Ba3Cl2Er2O5 in No. 139 / DFT (r2SCAN) / nearest neighbours (Er–O) 2.10 Å / nearest neighbours (Ba–O) 2.73 Å / nearest neighbours (Er–Cl) 2.98 Å
Ta3Ru4Zn in P4/mmm / DFT (r2SCAN) / nearest neighbours (Ru–Zn) 2.69 Å / nearest neighbours (Ta–Ru) 2.69 Å
K2NaTaTe4 in No. 121 / r2SCAN+rVV10 / nearest neighbours (Ta–Te) 2.62 Å / nearest neighbours (Na–Te) 3.15 Å / nearest neighbours (K–Te) 3.51 Å
C12H12N2O16Yb2 in No. 2 / r2SCAN+rVV10 / nearest neighbours (H–O) 0.97 Å / nearest neighbours (H–C) 1.09 Å / nearest neighbours (C–O) 1.25 Å / nearest neighbours (N–C) 1.33 Å / nearest neighbours (Yb–O) 2.22 Å
AsTeY2 in No. 194 / r2SCAN+rVV10 / nearest neighbours (Y–As) 2.85 Å / nearest neighbours (Y–Te) 3.14 Å
Rh4Pt4In in I4/mmm / DFT (r2SCAN) / nearest neighbours (Rh–Rh) 2.74 Å / nearest neighbours (Pt–In) 2.75 Å / nearest neighbours (Rh–Pt) 2.75 Å
ScCuGe in P63mc / DFT (r2SCAN) / nearest neighbours (Cu–Ge) 2.46 Å / nearest neighbours (Sc–Cu) 2.70 Å
ZnGaSn2 in P4/mmm / DFT (r2SCAN) / nearest neighbours (Ga–Sn) 3.09 Å / nearest neighbours (Zn–Sn) 3.09 Å